First-principles data

r2SCAN+rVV10 gives Y6WBi2 (space group P-62m, hexagonal) a volume of the unit cell (9 atoms) of 258.3 Å³.

r2SCAN gives BiS2 (space group P-1, triclinic) a volume of the unit cell (Z = 2) of 167.7 Å³.

r2SCAN gives Hf3B2 (space group P4/mbm, tetragonal) a volume of the unit cell of 145.4 Å³ and a number of formula units Z of 2.

r2SCAN gives ordered Ga0.375Al0.625N (space group I-43m, cubic) a volume of the unit cell of 689.3 Å³ and a number of atoms in the cell of 64.

AM05 predicts that Ti2GeO6 (space group C222) has a volume of the unit cell (Z = 2) of 338.0 Å³.

spline MEAM (force field) gives diamond cubic Si a volume of the unit cell (8 atoms) of 160.2 Å³.

r2SCAN predicts that Hf2Mo (space group P4/mmm) has a volume of the unit cell of 117.5 Å³ and a number of atoms in the cell of 6.

PBE+D3(BJ) gives BiSbSe3 (space group Cm, monoclinic) a volume of the unit cell of 535.2 Å³ and a number of atoms in the cell of 20.

r2SCAN+D4 predicts that BiBr3 (space group C2/m, monoclinic) has a volume of the unit cell (Z = 4) of 579.5 Å³.

MS2 gives SrSn2S3 (space group I4/mmm) a volume of the unit cell (12 atoms) of 305.7 Å³.

PBEsol predicts that Cs2SeF2Br2Cl2 (space group Fmmm, orthorhombic) has a volume of the unit cell (Z = 4) of 1070 Å³.

PET-OMat-S (machine-learned potential) predicts that Pt3Te2 (space group R32) has a volume of the unit cell (hexagonal axes, Z = 3) of 325.6 Å³.

BEEF-vdW gives Ba2Cu3 (space group R-3m, rhombohedral) a volume of the unit cell (hexagonal axes) of 456.6 Å³ and a number of atoms in the cell of 15.

r2SCAN+U gives elpasolite-type (NH4)2NaFeF6 a volume of the unit cell (72 atoms) of 619.9 Å³.

r2SCAN+U gives MnV2O6 (space group P42/mnm) a volume of the unit cell of 173.9 Å³ and a number of formula units Z of 2.

PET-MAD-S 1.6 (machine-learned potential) gives wurtzite LiBr a volume of the unit cell of 99.77 Å³ and a number of formula units Z of 2.

PET-MAD-S 1.6+D3(BJ) (machine-learned potential) gives ZrSSe (space group P3m1) a volume of the unit cell (Z = 1) of 72.23 Å³.

LDA gives cubic GeS (space group Fm-3m, cubic) a volume of the unit cell (Z = 4) of 148.3 Å³.

r2SCAN+U+rVV10 gives V(AsO4)F (space group P2/c, monoclinic) a volume of the unit cell of 157.5 Å³ and a number of formula units Z of 2.

r2SCAN predicts that Ca3Zn2CdS3Se3 (space group Cm, monoclinic) has a volume of the unit cell of 630.1 Å³ and a number of formula units Z of 2.

PBEsol predicts that Pb7Sn (space group P3m1, trigonal) has a volume of the unit cell (8 atoms) of 323.2 Å³.

HSE06 predicts that AgCd2GaTe4 (space group Pmn2_1, orthorhombic) has a volume of the unit cell of 530.1 Å³ and a number of atoms in the cell of 16.

r2SCAN+U gives Sr3Fe2MoO9 (space group C2/m, monoclinic) a volume of the unit cell of 734.4 Å³, a number of formula units Z of 4 and a volume per atom of 12.24 Å³.

PET-MAD-S 1.6 (machine-learned potential) gives AgCuSb (space group P4/nmm) a volume of the unit cell of 112.6 Å³ and a number of formula units Z of 2.

r2SCAN+rVV10 predicts that LaO2H (space group I4/mcm, tetragonal) has a volume of the unit cell (16 atoms) of 182.2 Å³ and a volume per atom of 11.39 Å³.

HISS gives Ga3Al2NSb4 (space group R3m, rhombohedral) a volume of the unit cell (hexagonal axes) of 755.5 Å³ and a number of formula units Z of 3.

HSE06 gives RhPtZnSn (space group Pmmm, orthorhombic) a volume of the unit cell of 62.02 Å³ and a number of atoms in the cell of 4.

r2SCAN+U predicts that La2NiVO6 (space group R-3, rhombohedral) has a volume of the unit cell (hexagonal axes) of 356.1 Å³ and a number of formula units Z of 3.

HSE06+D3(BJ) gives HfZrSnS6 (space group P312, trigonal) a volume of the unit cell of 195.2 Å³ and a number of formula units Z of 1.

r2SCAN predicts that LaFe4Si2 (space group P42/mnm) has a volume of the unit cell (Z = 2) of 215.7 Å³.

PET-OMat-S (machine-learned potential) predicts that Sc4Al3N7 (space group R3m, rhombohedral) has a volume of the unit cell (hexagonal axes) of 428.6 Å³, a number of atoms in the cell of 42 and a volume per atom of 10.21 Å³.

SOGGA predicts that RuRhP (space group F-43m, cubic) has a volume of the unit cell of 163.6 Å³ and a number of atoms in the cell of 12.